Calculated properties

| Crystal | Space group | System | Theory | Mean width of the phonons, as a share of their frequency, at 300 K by the Boltzmann equation in r2SCAN [%] |
|---|---|---|---|---|
| TlAu2InTe4 | I222 | temperature: 300 | Boltzmann equation in r2SCAN+rVV10 | 13.40 |